[PBEsol] orthorhombic SnPb3O8 (space group Immm) (remark: doubtful: the cell and its end members may not have kept one structure): ΔE_mix vs. P42/mnm PbO2 and P42/mnm SnO2 = 10.22 meV atom⁻¹
[AM05] orthorhombic Sn3PbO8 (space group Immm) (remark: doubtful: it includes the strain energy of another functional's geometry): ΔE_mix vs. P42/mnm PbO2 and P42/mnm SnO2 = 12.09 meV atom⁻¹